Calculated properties

LuPdAs [P-62m, No. 189] was studied in PBEsol, quasi-harmonic to first order, where its mean linear CTE (300–1000 K, PBEsol) equals 13.7 10⁻⁶/K, its α_L (directional mean, 300 K, PBEsol) equals 13.4 10⁻⁶/K, its mode-averaged Grüneisen parameter at 300 K calculated with the PBEsol functional equals 2.21 and its thermal pressure coefficient αK_T at 300 K (PBEsol) equals 4.96 MPa/K.